DFT results

When the (01-12) surface of Hf2RhAl3 (space group R-3m) (ending in half a plane of Al over Hf) is calculated with DFT (r2SCAN), the out-of-plane displacement of outer aluminum atoms (positive away from the slab centre) is -0.05 Å.
We ran DFT (r2SCAN) on a (10-10) slab of hexagonal Sc5Bi3S (space group No. 193) (top layer Bi, then Sc) and found that its out-of-plane displacement of outer bismuth atoms (positive away from the slab centre) is 0.12 Å.